DFT results

Task: estimate the r2SCAN+U+rVV10 result for Br₈KMnSr₂ (space group #10).
Answer: unit-cell volume 412.8 Å³ and number of atoms in the cell 12

Task: estimate the DFT-PBEsol result for InGaNAs (space group P3m1).
Answer: unit cell volume 75.41 Å³, number of atoms in the cell 4 and volume per atom 18.85 Å³

Task: estimate the WC result for Al3PAs2 (space group Imm2).
Answer: cell volume (12 atoms) 264.9 Å³ and volume per atom 22.08 Å³

Q: What does DFT (r2SCAN) give for Cd2SeTe (space group P3m1)?
A: The volume of the conventional unit cell (4 atoms) is 128.0 Å³.

Q: What does PET-OMat-S (machine-learned potential) give for AlSb?
A: The volume of the conventional unit cell is 241.8 Å³ and the number of atoms in the cell is 8.

Q: What does DFT (r2SCAN) give for NbRe₂ (space group #164)?
A: The unit cell volume (3 atoms) is 47.04 Å³.

Q: What does r2SCAN+rVV10 give for Bi₂S₇Zr₂ (space group #166)?
A: The conventional cell volume (hexagonal axes, 33 atoms) is 805.2 Å³ and the volume per atom is 24.40 Å³.

Q: What does DFT-PBEsol give for In3AlN4 (space group P3m1)?
A: The unit cell volume is 113.7 Å³ and the number of formula units Z is 1.

Q: What does SevenNet-0+D3(BJ) (machine-learned potential) give for STeW (space group #164)?
A: The volume of the unit cell is 121.6 Å³ and the number of atoms in the cell is 6.

Task: estimate the optB88-vdW result for SSeZr (space group #187).
Answer: cell volume V (Z = 2) 144.5 Å³

Q: What does DFT (r2SCAN) give for AgHf8Ti15O48 (space group Cm)?
A: The cell volume V is 1660 Å³, the number of formula units Z is 2 and the volume per atom is 11.53 Å³.

Q: What does DFT-PBEsol give for ScLu5N6 (space group C2/m)?
A: The unit-cell volume (24 atoms) is 304.6 Å³.

Task: estimate the DFT (r2SCAN) result for In₈N₇P (space group #8).
Answer: cell volume V (Z = 2) 533.3 Å³

Q: What does DFT (r2SCAN) give for Fe2In (space group P-3m1)?
A: The unit-cell volume is 44.08 Å³ and the number of atoms in the cell is 3.

Q: What does HISS give for Ag₂BaSi₂ (space group #139)?
A: The cell volume (10 atoms) is 218.1 Å³.

Q: What does r2SCAN+D4 give for H₂O₄S (space group #14)?
A: The conventional cell volume (Z = 4) is 282.2 Å³.